{"formula": "K3Lu(PO4)2 (potassium lutetium double phosphate)", "sg": "P21/m", "xc": "r²SCAN", "frequency of the strongest IR mode [cm⁻¹]": 1003, "integrated intensity of the strongest infrared absorption band [km/mol]": 1649, "summed IR intensity ΣI_IR [km/mol]": 8671, "highest polar longitudinal optical phonon frequency [cm⁻¹]": 1159}
{"formula": "Sr4PtO6", "sg": "R-3c", "xc": "r²SCAN", "frequency of the strongest IR mode [cm⁻¹]": 457, "integrated intensity of the strongest infrared absorption band [km/mol]": 1711, "summed IR intensity ΣI_IR [km/mol]": 6127, "highest polar longitudinal optical phonon frequency [cm⁻¹]": 579}